formula & symmetry & theory & result \\
\hline
monoclinic Ir32In15B32P & C2/m, monoclinic & DFT (r2SCAN) & unit cell volume 2014 Å³; number of atoms in the cell 160 \\
monoclinic Mg2HfO4 & C2/m, monoclinic & DFT (PBEsol) & cell volume V 179.2 Å³; number of formula units Z 2; volume per atom 12.80 Å³ \\
hexagonal AlB2 & P6/mmm, hexagonal & HISS & unit-cell volume 24.96 Å³; number of atoms in the cell 3 \\
tetragonal CaSiAs2 & I-42d, tetragonal & hybrid DFT (HSE06) & unit cell volume (Z = 4) 387.3 Å³ \\
rhombohedral Ca2Rh3P & R-3m, rhombohedral & MS0 & unit cell volume (hexagonal axes) 302.9 Å³; number of formula units Z 3 \\
tetragonal HfMgTi2Sb2 & I4mm, tetragonal & SevenNet-0 (machine-learned potential) & unit cell volume (12 atoms) 252.5 Å³ \\
Ti6N & P-31m & DFT (r2SCAN) & unit-cell volume 107.7 Å³; number of formula units Z 1; volume per atom 15.38 Å³ \\
orthorhombic Li2HfSe2S & Immm, orthorhombic & hybrid DFT (HSE06) & unit-cell volume (12 atoms) 234.1 Å³ \\
monoclinic Ti2MoAl3 & P2/m, monoclinic & HISS & unit-cell volume (Z = 1) 92.82 Å³ \\
CsCl-type ThSb & - & r2SCAN+rVV10 & unit cell volume 57.40 Å³; number of atoms in the cell 2 \\
monoclinic Ga6PAs2Sb3 & Pm, monoclinic & DFT (PBEsol) & cell volume 301.1 Å³; number of formula units Z 1 \\
Ta5Sn2Ge & I4/mcm & r2SCAN+rVV10 & unit cell volume (Z = 4) 574.1 Å³ \\
monoclinic LaO(OH) & P21, monoclinic & DFT (r2SCAN) & volume of the unit cell 106.3 Å³; number of atoms in the cell 8 \\
Ba2TiNbO6 & P4/mmm & PET-OMat-S (machine-learned potential) & conventional cell volume 137.6 Å³; number of formula units Z 1 \\
2H-ScCuO2 & P63/mmc & DFT (r2SCAN) & unit cell volume 102.6 Å³; number of atoms in the cell 8 \\
Hf2ZnN & R-3m & optB88-vdW & conventional cell volume (hexagonal axes, 12 atoms) 186.0 Å³; volume per atom 15.50 Å³ \\
tetragonal NiGe & P4/nmm, tetragonal & DFT (r2SCAN) & unit-cell volume (Z = 2) 51.88 Å³; volume per atom 12.97 Å³ \\
triclinic Be2SnPbPAs3 & P1, triclinic & hybrid DFT (HSE06) & unit cell volume 175.7 Å³; number of formula units Z 1; volume per atom 21.96 Å³ \\
rhombohedral Sc4C2F & R-3m, rhombohedral & DFT (r2SCAN) & cell volume V (hexagonal axes, 21 atoms) 316.2 Å³; volume per atom 15.06 Å³ \\
CaHgSn2P4 & I-4 & r2SCAN+rVV10 & volume of the conventional unit cell 430.6 Å³; number of formula units Z 2 \\
hexagonal BaIr2In3 & P6/mmm, hexagonal & r2SCAN+rVV10 & volume of the unit cell 139.3 Å³; number of formula units Z 1 \\
VMoC2 & P4/mmm & PET-MAD-S 1.6 (machine-learned potential) & volume of the conventional unit cell 38.95 Å³; number of formula units Z 1 \\
Ni2In3 & P-3m1 & DFT (PBEsol) & unit cell volume (Z = 1) 86.62 Å³ \\
trigonal K6MgTa2(PO4)6 & P-3, trigonal & r2SCAN+rVV10 & cell volume 590.1 Å³; number of atoms in the cell 39 \\
hexagonal YCu3O6 & P63mc, hexagonal & DFT (r2SCAN) & conventional cell volume 227.4 Å³; number of formula units Z 2 \\
LaCu2 & P6/mmm & vdW-DF3-opt2 & unit-cell volume 61.14 Å³; number of formula units Z 1 \\
monoclinic Ga2Al2Sb3As & C2, monoclinic & DFT (PBE) & volume of the conventional unit cell 908.2 Å³; number of formula units Z 4; volume per atom 28.38 Å³ \\
monoclinic AlPSe3 & C2/m, monoclinic & r2SCAN+D3(BJ) & conventional cell volume (Z = 4) 512.4 Å³ \\
NbNi8RhAl2 & P4/mmm & DFT (r2SCAN) & cell volume V (Z = 1) 139.7 Å³; volume per atom 11.64 Å³ \\
tetragonal MgGa2Te4 & I422, tetragonal & r2SCAN+rVV10 & unit-cell volume (14 atoms) 411.0 Å³ \\
tetragonal GaBi & P4/mmm, tetragonal & DFT (PBE) & cell volume V 53.44 Å³; number of formula units Z 1 \\
orthorhombic Cs2MgGe3Se8 & P212121, orthorhombic & r2SCAN+rVV10 & conventional cell volume (Z = 4) 1723 Å³ \\